Formula	Symmetry	Functional	Result
TiAuGa intermetallic	P63/mmc, #194	r2SCAN	principal component of the electric field gradient at the titanium site -4.28 ×10²¹ V/m²; asymmetry parameter η of the Ti EFG tensor 0.15; magnitude of e²qQ/h at the Ti site 25.6 MHz; Ti NQR frequency ν_NQR (highest line) 5.46 MHz; principal component of the electric field gradient at the gallium site 9.86 ×10²¹ V/m²; asymmetry parameter η of the Ga EFG tensor 0.02
Ni3InTe2 (nickel indium telluride)	I4/mmm, #139	r2SCAN	principal component of the electric field gradient at the indium site 28.6 ×10²¹ V/m²; asymmetry parameter η of the In EFG tensor 0.00; magnitude of e²qQ/h at the In site 535 MHz; In NQR frequency ν_NQR (highest line) 89.1 MHz; principal component of the electric field gradient at the tellurium site -1.25 ×10²¹ V/m²; asymmetry parameter η of the Te EFG tensor 0.00
Co3Ni intermetallic	R-3m, #166	r2SCAN	principal component of the electric field gradient at the nickel site -0.01 ×10²¹ V/m²
CaNi2GeN	Cmcm, #63	r2SCAN	principal component of the electric field gradient at the calcium site 3.02 ×10²¹ V/m²; asymmetry parameter η of the Ca EFG tensor 0.42; magnitude of e²qQ/h at the Ca site 2.98 MHz; Ca NQR frequency ν_NQR (highest line) 0.628 MHz; principal component of the electric field gradient at the nickel site 2.13 ×10²¹ V/m²; asymmetry parameter η of the Ni EFG tensor 0.61
Zr2V3Rh	R-3m	r2SCAN	principal component of the electric field gradient at the zirconium site -4.50 ×10²¹ V/m²; asymmetry parameter η of the Zr EFG tensor 0.00; magnitude of e²qQ/h at the Zr site 19.1 MHz; Zr NQR frequency ν_NQR (highest line) 5.74 MHz; principal component of the electric field gradient at the vanadium site 1.10 ×10²¹ V/m²; asymmetry parameter η of the V EFG tensor 0.58
Sr2NiIr3Sb4 (strontium nickel iridium antimonide)	P-4m2, #115	r2SCAN	principal component of the electric field gradient at the strontium site -1.51 ×10²¹ V/m²; asymmetry parameter η of the Sr EFG tensor 0.95; magnitude of e²qQ/h at the Sr site 11.2 MHz; Sr NQR frequency ν_NQR (highest line) 1.72 MHz; principal component of the electric field gradient at the nickel site 0.40 ×10²¹ V/m²; asymmetry parameter η of the Ni EFG tensor 0.00
BaSb(PO4)2	P-3, #147	r2SCAN	principal component of the electric field gradient at the barium site 8.16 ×10²¹ V/m²; asymmetry parameter η of the Ba EFG tensor 0.00; magnitude of e²qQ/h at the Ba site 46.5 MHz; Ba NQR frequency ν_NQR (highest line) 23.3 MHz; principal component of the electric field gradient at the antimony site -2.59 ×10²¹ V/m²; asymmetry parameter η of the Sb EFG tensor 0.00
Na10CaSn12 intermetallic	I-43m, #217	r2SCAN	principal component of the electric field gradient at the calcium site 0.00 ×10²¹ V/m²; principal component of the electric field gradient at the tin site -8.39 ×10²¹ V/m²; asymmetry parameter η of the Sn EFG tensor 0.76
Ba8PdAu2P (barium palladium gold phosphide)	P2/m, #10	r2SCAN	principal component of the electric field gradient at the phosphorus site 0.24 ×10²¹ V/m²; asymmetry parameter η of the P EFG tensor 0.79
NaTl2NpBr6	P21/c	r2SCAN+U	principal component of the electric field gradient at the sodium site 0.165 ×10²¹ V/m²; asymmetry parameter η of the Na EFG tensor 0.55; magnitude of e²qQ/h at the Na site 0.416 MHz; Na NQR frequency ν_NQR (highest line) 0.218 MHz; principal component of the electric field gradient at the thallium site -4.44 ×10²¹ V/m²; asymmetry parameter η of the Tl EFG tensor 0.65
Mn5Ti(PO4)6	P1, #1	r2SCAN+U	principal component of the electric field gradient at the titanium site 0.55 ×10²¹ V/m²; asymmetry parameter η of the Ti EFG tensor 0.60; magnitude of e²qQ/h at the Ti site 3.31 MHz; Ti NQR frequency ν_NQR (highest line) 0.682 MHz
TaVGaC (tantalum vanadium gallium carbide)	P63mc, #186	r2SCAN	principal component of the electric field gradient at the carbon site 0.20 ×10²¹ V/m²; asymmetry parameter η of the C EFG tensor 0.00
elpasolite Rb2KBiF6	-	r2SCAN	principal component of the electric field gradient at the rubidium site 0.00 ×10²¹ V/m²; principal component of the electric field gradient at the potassium site 0.00 ×10²¹ V/m²; principal component of the electric field gradient at the bismuth site 0.00 ×10²¹ V/m²; principal component of the electric field gradient at the fluorine site 2.76 ×10²¹ V/m²; asymmetry parameter η of the F EFG tensor 0.00
KGaAl2I8 (potassium gallium aluminum iodide)	P-3, #147	r2SCAN+rVV10	principal component of the electric field gradient at the potassium site 0.046 ×10²¹ V/m²; asymmetry parameter η of the K EFG tensor 0.00; magnitude of e²qQ/h at the K site 0.068 MHz; K NQR frequency ν_NQR (highest line) 0.034 MHz; principal component of the electric field gradient at the gallium site -0.52 ×10²¹ V/m²; asymmetry parameter η of the Ga EFG tensor 0.00
MgRu2Ge (magnesium ruthenium germanide)	Cmcm, #63	r2SCAN	principal component of the electric field gradient at the magnesium site -0.97 ×10²¹ V/m²; asymmetry parameter η of the Mg EFG tensor 0.84; magnitude of e²qQ/h at the Mg site 4.66 MHz; Mg NQR frequency ν_NQR (highest line) 1.27 MHz; principal component of the electric field gradient at the ruthenium site 1.65 ×10²¹ V/m²; asymmetry parameter η of the Ru EFG tensor 0.66
RhAuBi6 intermetallic	R-3, #148	r2SCAN+rVV10	principal component of the electric field gradient at the rhodium site -2.16 ×10²¹ V/m²; asymmetry parameter η of the Rh EFG tensor 0.00; principal component of the electric field gradient at the bismuth site -32.2 ×10²¹ V/m²; asymmetry parameter η of the Bi EFG tensor 0.78; magnitude of e²qQ/h at the Bi site 328 MHz; Bi NQR frequency ν_NQR (highest line) 51.9 MHz
PbBiF5	P1	r2SCAN	principal component of the electric field gradient at the lead site 6.37 ×10²¹ V/m²; asymmetry parameter η of the Pb EFG tensor 0.59; principal component of the electric field gradient at the bismuth site -28.3 ×10²¹ V/m²; asymmetry parameter η of the Bi EFG tensor 0.77; magnitude of e²qQ/h at the Bi site 288 MHz; Bi NQR frequency ν_NQR (highest line) 45.6 MHz
V13Mo2 intermetallic	P-1, #2	r2SCAN	principal component of the electric field gradient at the molybdenum site 2.70 ×10²¹ V/m²; asymmetry parameter η of the Mo EFG tensor 0.72; magnitude of e²qQ/h at the Mo site 1.44 MHz; Mo NQR frequency ν_NQR (highest line) 0.398 MHz
shandite-type Ni3Pb2Se2	-	r2SCAN	principal component of the electric field gradient at the nickel site -0.85 ×10²¹ V/m²; asymmetry parameter η of the Ni EFG tensor 0.48; magnitude of e²qQ/h at the Ni site 3.33 MHz; Ni NQR frequency ν_NQR (highest line) 1.73 MHz; principal component of the electric field gradient at the selenium site -1.09 ×10²¹ V/m²; asymmetry parameter η of the Se EFG tensor 0.00
K2NaVF6 (potassium sodium vanadium fluoride)	R-3m, #166	r2SCAN+U	principal component of the electric field gradient at the potassium site 0.147 ×10²¹ V/m²; asymmetry parameter η of the K EFG tensor 0.00; magnitude of e²qQ/h at the K site 0.214 MHz; K NQR frequency ν_NQR (highest line) 0.107 MHz; principal component of the electric field gradient at the sodium site -0.033 ×10²¹ V/m²; asymmetry parameter η of the Na EFG tensor 0.00
LuCu3S3 (lutetium copper sulfide)	R-3, #148	r2SCAN	principal component of the electric field gradient at the lutetium site 1.61 ×10²¹ V/m²; asymmetry parameter η of the Lu EFG tensor 0.00; magnitude of e²qQ/h at the Lu site 136 MHz; Lu NQR frequency ν_NQR (highest line) 29.1 MHz; principal component of the electric field gradient at the copper site 1.18 ×10²¹ V/m²; asymmetry parameter η of the Cu EFG tensor 0.65
Y2Rh3AuGe4 (yttrium rhodium gold germanide)	P-4m2, #115	r2SCAN	principal component of the electric field gradient at the yttrium site 3.02 ×10²¹ V/m²; asymmetry parameter η of the Y EFG tensor 0.33
Sr2Mg2Ag15 intermetallic	R-3m, #166	r2SCAN	principal component of the electric field gradient at the strontium site 1.71 ×10²¹ V/m²; asymmetry parameter η of the Sr EFG tensor 0.00; magnitude of e²qQ/h at the Sr site 12.6 MHz; Sr NQR frequency ν_NQR (highest line) 2.10 MHz; principal component of the electric field gradient at the magnesium site 0.52 ×10²¹ V/m²; asymmetry parameter η of the Mg EFG tensor 0.00
Ca2HgCl6 (calcium mercury chloride)	C2/m, #12	r2SCAN+rVV10	principal component of the electric field gradient at the calcium site 1.16 ×10²¹ V/m²; asymmetry parameter η of the Ca EFG tensor 0.11; magnitude of e²qQ/h at the Ca site 1.15 MHz; Ca NQR frequency ν_NQR (highest line) 0.245 MHz